DFT results

When Fe2Ni3 (Immm) is calculated with PBE, the volume of the unit cell (Z = 2) is 112.9 Å³.
When Mn4Te3Se (P-6m2) is calculated with r2SCAN, the conventional cell volume is 186.2 Å³ and the number of formula units Z is 1.
We ran HSE06 on rhombohedral Mo3Pt2W3 (R32, No. 155) and found that its cell volume V (hexagonal axes) is 369.3 Å³ and its number of formula units Z is 3.
We ran PET-OMAD-S (machine-learned potential) on tetragonal AlInSb3Y (I4mm, No. 107) and found that its unit-cell volume (12 atoms) is 322.1 Å³.
When NaCl-type holmium(III) nitride is calculated with rVV10, the cell volume V is 118.4 Å³, the number of formula units Z is 4 and the volume per atom is 14.80 Å³.
We ran r2SCAN on tetragonal GeW6 (P4/nmm, No. 129) and found that its unit cell volume (70 atoms) is 1098 Å³.
We ran rev-vdW-DF2 on In3BN2P2 (P-4m2) and found that its volume of the unit cell (8 atoms) is 137.5 Å³.
We ran r2SCAN on Er2Co2Al (Immm) and found that its cell volume is 180.4 Å³, its number of atoms in the cell is 10 and its volume per atom is 18.04 Å³.
When SrCaSnGeSe4 (P1) is calculated with r2SCAN, the unit-cell volume is 677.0 Å³ and the number of formula units Z is 3.
We ran LDA on tetragonal Hf4Zr (I4/m, No. 87) and found that its volume of the unit cell is 208.8 Å³, its number of formula units Z is 2 and its volume per atom is 20.88 Å³.
When triclinic C6H12N2S4 (P-1, No. 2) is calculated with rVV10, the unit cell volume (Z = 1) is 251.3 Å³.
When NaCl-type thulium monophosphide is calculated with PET-OMat-S (machine-learned potential), the cell volume is 174.5 Å³ and the number of formula units Z is 4.